compound & symmetry & method & volume of the conventional unit cell (10 atoms) [Å³] \\
\hline
orthorhombic Ba2 Nb1 O6 Sc1 & Pmm2, no. 25 & rSCAN & 141.0 \\